Within r²SCAN, MnAl₂ (space group Immm) is found to have a unit cell volume of 85.32 Å³ and a number of atoms in the cell of 6.
Within EAM (force field), AlAg (space group R-3m) (remark: doubtful: it relaxed to a cell whose proportions differ from the given one's by over 8%) is found to have a unit cell volume (hexagonal axes, 6 atoms) of 99.87 Å³.
ordered BaTe₀.₂₅Se₀.₇₅ (space group Pm-3m) was studied in GGA-PBEsol, where its volume of the unit cell equals 297.9 Å³, its number of atoms in the cell equals 8 and its volume per atom equals 37.24 Å³.
Within DFT-LDA, Sb₄SeTe₅ (space group P1) is found to have a unit cell volume of 304.0 Å³, a number of formula units Z of 1 and a volume per atom of 30.40 Å³.
Within r²SCAN+rVV10, SrC₃ (space group C2/m) is found to have a cell volume V (Z = 16) of 848.6 Å³.
Within GGA-PBE, Sc₃GaAlN₅ (space group R3m) is found to have a unit cell volume (hexagonal axes) of 315.9 Å³ and a number of formula units Z of 3.
Within PET-OMAD-S (machine-learned potential), Cu₃Ag₃Sn₂ (space group P4mm) is found to have a cell volume (8 atoms) of 130.2 Å³.
Within GGA-PBEsol, CoNiSi₂ (space group Pmm2) is found to have a cell volume V (Z = 1) of 44.34 Å³ and a volume per atom of 11.08 Å³.
Within MACE-MPA-0 (machine-learned potential), ferroelectric lithium metaniobate is found to have a unit cell volume (hexagonal axes, 30 atoms) of 335.4 Å³.
Within GGA-PBEsol, Li6TaNbO8 (space group P-1) is found to have a cell volume V of 147.9 Å³ and a number of formula units Z of 1.
NaMgAlB26C6N20 (space group P3) was studied in r²SCAN, where its volume of the conventional unit cell (Z = 1) equals 531.3 Å³.
Within r²SCAN, L10 TaIr is found to have a unit cell volume (Z = 1) of 31.66 Å³.
AgCu₂PSe₄ (space group I-42m) was studied in HSE, where its cell volume equals 353.3 Å³ and its number of atoms in the cell equals 16.
B1 rubidium chloride was studied in MACE-MPA-0 (machine-learned potential), where its unit cell volume equals 296.1 Å³, its number of atoms in the cell equals 8 and its volume per atom equals 37.01 Å³.
Within r²SCAN, Ti6MoZn5 (space group Cmmm) is found to have a unit-cell volume (24 atoms) of 368.6 Å³.
YMnCoGe₂ (space group I-4m2) was studied in GGA-PBEsol, where its conventional cell volume (10 atoms) equals 157.9 Å³.
SrIr2In2 (space group I4/mmm) was studied in r²SCAN, where its volume of the conventional unit cell equals 224.7 Å³, its number of atoms in the cell equals 10 and its volume per atom equals 22.47 Å³.
HfPdCdAl (space group F-43m) was studied in HISS, where its volume of the unit cell (16 atoms) equals 282.1 Å³.
C15 CsBi₂ was studied in HSEsol, where its volume of the unit cell (24 atoms) equals 889.4 Å³ and its volume per atom equals 37.06 Å³.
SrMg₂PtGa (space group I4mm) was studied in MS2, where its conventional cell volume (Z = 2) equals 229.7 Å³.
Within r²SCAN, BaMg₁₁Al (space group C2/m) is found to have a volume of the unit cell of 640.6 Å³, a number of atoms in the cell of 26 and a volume per atom of 24.64 Å³.
Within r²SCAN, NaIn(OH)₄ (space group P1) is found to have a unit-cell volume (10 atoms) of 96.40 Å³.
Within r²SCAN, RbAuTe2 (space group P4/mbm) is found to have a unit cell volume (Z = 2) of 290.8 Å³.
Within GGA-PBEsol, ZrGe₅N₈ (space group R-3m) is found to have a volume of the conventional unit cell (hexagonal axes) of 447.4 Å³ and a number of atoms in the cell of 42.
Sr₄PbTe₅ (space group I4/m) was studied in r²SCAN, where its unit cell volume equals 744.4 Å³ and its number of atoms in the cell equals 20.
Within HSE03, LaZnSi (space group I4₁md) is found to have a volume of the unit cell (Z = 4) of 271.3 Å³ and a volume per atom of 22.61 Å³.
B2 PdAl (space group Pm-3m) was studied in DFT-LDA, where its cell volume equals 27.49 Å³ and its number of formula units Z equals 1.
cobalt monosilicide (space group Fm-3m) was studied in GFN1-xTB (tight binding), where its volume of the conventional unit cell equals 104.4 Å³, its number of formula units Z equals 4 and its volume per atom equals 13.05 Å³.
YAlGe (space group P6₃/mmc) was studied in r²SCAN, where its unit-cell volume (Z = 2) equals 124.6 Å³ and its volume per atom equals 20.77 Å³.
PrPt₃Si (space group P4mm) was studied in GGA-PBE, where its unit cell volume equals 93.90 Å³ and its number of formula units Z equals 1.
Pb₃GeSi₁₀ (space group R3m) was studied in GGA-PBEsol, where its volume of the unit cell (hexagonal axes) equals 999.8 Å³ and its number of atoms in the cell equals 42.
Within vdW-DF-C09, SnNi₃S₄ (space group P-43m) is found to have a cell volume of 132.3 Å³, a number of atoms in the cell of 8 and a volume per atom of 16.54 Å³.